DFT results

Formula & Space group & Case & Functional & Phonon frequency below which 50% of the heat is carried [cm^-1] & Phonon frequency below which 90% of the heat is carried [cm^-1] \\
\hline
CdAs2 (cadmium diarsenide) & I4122, tetragonal & at 300 K & r2SCAN+rVV10 & 29 & 94 \\
MnPdO4 & C2/m, monoclinic & at 300 K & r2SCAN+U+rVV10 & 136 & 259 \\
type-II clathrate silicon & Fd-3m, cubic & at 600 K & DFT-r2SCAN & 71 & 160 \\
MnInCr4Se8 & F-43m, cubic & at 300 K & DFT-r2SCAN & 43 & 104 \\
RbDyS2 & R-3m & at 300 K & r2SCAN+rVV10 & 57 & 106 \\
GaAl3Sb4 & P-43m, cubic & at 300 K & r2SCAN+rVV10 & 39 & 87 \\
La2ScInO6 & P21/c & at 300 K & DFT-r2SCAN & 50 & 154 \\